Calculated properties

Fr3 Lu1 O8 P2 (P-3m1), Ba on the Fr site, 2d position, fractional coordinates 1/3, 2/3, 0.23, growth conditions that best promote this defect
functional: r²SCAN with HSE06 band edges
remark: further charges may be stable
charge-state +1 formation energy (EF at the VB maximum): -3.12 eV
charge-state -1 formation energy (EF at the VB maximum): 8.72 eV